First-principles data

We ran DFT-r2SCAN on the zinc aluminum sulfide Zn2Al2S5 (P2_1, No. 4) and found that its electron effective mass is 0.30 m0. We ran r2SCAN+rVV10 on RbEuPSe4 (P2_1/m, No. 11) and found that its energy above the convex hull is 4 meV per atom, its energy of cohesion is 3.68 eV/atom and its mass density is 4.70 g/cm³.